{"formula": "sodium chloride", "xc": "SCAN", "volume of the conventional unit cell [Å³]": 174.4, "number of atoms in the cell": 8}